SevenNet-0 (machine-learned potential) predicts that orthorhombic VRh<sub>5</sub> (space group Amm2) has a unit cell volume of 168.6 Å³, a number of atoms in the cell of 12 and a volume per atom of 14.05 Å³.